Simulation summary

r2SCAN+D4 run on BiSb3S6 (space group Pmc2_1) finished: total magnetic moment = 0.00 μB/formula unit
r2SCAN+rVV10 run on C14H10CuN2O8 (space group P-1) finished: total spin moment = 1.00 μB per formula unit